Computed values

Y3Ru8B6 (Fmmm) by r2SCAN => total magnetic moment per formula unit 0.83 μB
cubic double perovskite NbAlSr$_2$O$_6$ by r2SCAN => total spin moment 0.00 μB per formula unit
AgBaAsSe$_6$ (R3) by r2SCAN+rVV10 => total spin moment 0.00 μB per formula unit
Ca2Cu2I (P63/mmc) by r2SCAN => magnetic moment 0.00 μB per formula unit